β-TaNO in P21/c, -1% biaxial strain in the (001) plane
functional: r2SCAN meta-GGA
lowest optical phonon at the zone centre (negative if imaginary): 134.0 cm⁻¹
mean electronic relative permittivity: 7.919
long-wavelength refractive index (mean over directions): 2.814

ZrAgCu in I4mm
functional: DFT (PBEsol)
lowest optical phonon at the zone centre (negative if imaginary): 147.4 cm⁻¹

NaCl-type cadmium monosulfide, +1% (110) biaxial strain
functional: HISS
lowest optical phonon at the zone centre (negative if imaginary): 103.0 cm⁻¹

Cr3Si-type Ti3Pt, -2% (111) biaxial strain
functional: PET-OMAD-S (machine-learned potential)
lowest optical phonon at the zone centre (negative if imaginary): 123.8 cm⁻¹

Mg4Bi2O in I4/mmm
functional: MACE-MPA-0 (machine-learned potential)
lowest optical phonon at the zone centre (negative if imaginary): 54.67 cm⁻¹

Ni3In2Sn in P6/mmm
functional: r2SCAN meta-GGA
lowest optical phonon at the zone centre (negative if imaginary): 87.83 cm⁻¹

Ba2BN2Cl in R-3m
functional: DFT (PBEsol)
lowest optical phonon at the zone centre (negative if imaginary): 39.36 cm⁻¹
mean electronic relative permittivity: 3.677
mean lattice thermal conductivity at 300 K: 2.970 W/(m K)
lattice thermal conductivity across the c axis at 300 K: 3.676 W/(m K)
lattice thermal conductivity along the c axis at 300 K: 1.559 W/(m K)
mean lattice thermal conductivity at 300 K with a single isotope of each element: 2.989 W/(m K)

AcScTeO6 in P312, uniaxial strain ∥ [0001]: +2%
functional: PBEsol+D3(BJ)
lowest optical phonon at the zone centre (negative if imaginary): 91.65 cm⁻¹